compound, symmetry, system, method, cubic anharmonic force as a percentage of the harmonic force at classical thermal displacements, % of heat-carrying phonon scattering from 4ph processes, percentage contribution of tunneling to thermal conductivity
purple plague (AuAl2), "Fm-3m, no. 225", at 300 kelvin, r2SCAN meta-GGA, 20, 17, 1
Ca1 Mn1 O6 Ti2, "P42mc, no. 105", at 600 kelvin, r²SCAN+U, 20, 15, 57
iridium tribromide, "C2/m, no. 12", at 600 kelvin, r²SCAN+rVV10, 23, 14, 3
Cd2 Se3 Te1 Zn2, "C2, no. 5", at 300 kelvin, r²SCAN+rVV10, 23, 18, 2
N4 W1 Zn3, "I-42m, no. 121", at 600 kelvin, r2SCAN meta-GGA, 22, 18, 1
hexagonal close-packed rhenium, -, at 600 kelvin, r2SCAN meta-GGA, 17, 26, 0.00
Na1 O12 Sb3 Sr4, "P21/c, no. 14", at 600 kelvin, r2SCAN meta-GGA, 21, 16, 48
Ca3TeO6, R-3, at 600 K, r2SCAN meta-GGA, 20, 6, 12
LS2, "Pbcn, no. 60", at 300 kelvin, r2SCAN meta-GGA, 14, 13, 8
Pm2O3, Ia-3, at 300 K, r2SCAN meta-GGA, 15, 3, 7
Mg1 O4 Zn1 Zr1, "Imma, no. 74", at 300 kelvin, r2SCAN meta-GGA, 17, 5, 4
B-V2O5, C2/c, at 300 K, r2SCAN meta-GGA, 14, 5, 10